DFT results

According to r2SCAN meta-GGA, Pb(HCO$_{2}$)(OH) (space group #2) has a magnetic moment per formula unit of 0.00 μB.
According to OFR2, Ga2 Mo1 Zn1 (space group #139) has a magnetic moment per formula unit of 0.00 μB.
At the HSEsol level, stannite Cu$_{2}$CdSiTe$_{4}$ shows a magnetic moment per formula unit of 0.00 μB.
According to r2SCAN meta-GGA, SrAg3Rh4O12 (space group Im-3) has a magnetic moment per formula unit of 0.77 μB.
At the r2SCAN meta-GGA level, Ho1 Nb1 O3 (space group #46) (remark: 4f moments left out) shows a magnetic moment per formula unit of 0.00 μB.
According to rVV10, Hf1 Se6 Ti1 V1 (space group #8) (remark: another spin order may be lower) has a magnetic moment per formula unit of 1.23 μB.
At the r2SCAN+U level, CoF$_{4}$ (cobalt(IV) fluoride) (space group #87) shows a magnetic moment per formula unit of 0.00 μB.
According to r2SCAN+U, Ba1 Cr1 F5 (space group #15) has a magnetic moment per formula unit of 0.00 μB.